Calculated properties

crystal, symmetry, method, remark, energy of the decomposition reaction yielding solid As [eV per As atom]
BaLiAs, P6̄m2, r2SCAN+rVV10, the crystal is unstable, 3.44